{"compound": "calcio-olivine (calcium orthosilicate)", "system": "calcium-site lithium (LiCa), site 4a at 0 0 0", "method": "DD-RSH-CAM", "remark": "further charges may be stable", "transition level above valence band (0/-1) [eV]": 2.70, "transition level below conduction band (0/-1) [eV]": 5.47}
{"compound": "RbNa2BO3", "space_group": "Pmmn", "system": "Si on B's site", "method": "r2SCAN with HSE06 band edges", "transition level above valence band (+1/0) [eV]": 2.43, "transition level below conduction band (+1/0) [eV]": 2.42, "transition level above valence band (0/-1) [eV]": 3.99, "transition level below conduction band (0/-1) [eV]": 0.86}
{"compound": "lanthanum(III) selenite", "space_group": "Pnma, no. 62", "system": "interstitial hydrogen atom (H_i)", "method": "HSE06", "transition level above valence band (+1/-1) [eV]": 3.33, "transition level below conduction band (+1/-1) [eV]": 1.73}
{"compound": "AgIn5S8", "space_group": "F-43m", "system": "Mn on In's site, site 16e at 0.63 0.63 0.63", "method": "r2SCAN with HSE06 band edges", "transition level above valence band (+1/0) [eV]": 0.73, "transition level below conduction band (+1/0) [eV]": 0.22}
{"compound": "magnesium cadmium zinc telluride (MgCd2ZnTe4)", "space_group": "I-4, no. 82", "system": "zinc-site vacancy (VZn)", "method": "HSE06", "remark": "further charges may be stable", "transition level above valence band (+2/0) [eV]": 0.20, "transition level below conduction band (+2/0) [eV]": 1.94, "transition level above valence band (0/-2) [eV]": 0.75, "transition level below conduction band (0/-2) [eV]": 1.39}
{"compound": "diamond-cubic Ge", "space_group": "Fd-3m", "system": "Cu on Ge's site", "method": "r2SCAN with HSE06 band edges", "remark": "further charges may be stable", "transition level above valence band (0/-1) [eV]": 0.01, "transition level below conduction band (0/-1) [eV]": 0.75, "transition level above valence band (-1/-2) [eV]": 0.29, "transition level below conduction band (-1/-2) [eV]": 0.47, "experiment": "Ge (Fd-3m): defect level above the valence band 0.041 eV (for Cu, acceptor), defect level below the conduction band 0.26 eV (for Cu, acceptor), defect level above the valence band 0.3 eV (for Cu, acceptor, second ionization level), defect level below the conduction band 0.26 eV (for Cu, substitutional acceptor, 2-/3-, Hall vs temperature)"}
{"compound": "c-boron nitride", "system": "sulfur–vacancy complex (SN–VB)", "method": "HSE06", "remark": "S_N–v_B(0) has rearranged away from the named sites", "transition level above valence band (+1/0) [eV]": 0.77, "transition level below conduction band (+1/0) [eV]": 5.03, "transition level above valence band (0/-1) [eV]": 2.56, "transition level below conduction band (0/-1) [eV]": 3.23}
{"compound": "La2SiO4Se", "space_group": "Pbcm, no. 57", "system": "lanthanum-site zirconium (ZrLa), site 4d at 0.38 0.54 0.25", "method": "HSE06", "transition level above valence band (-2/-3) [eV]": 3.51, "transition level below conduction band (-2/-3) [eV]": 0.24}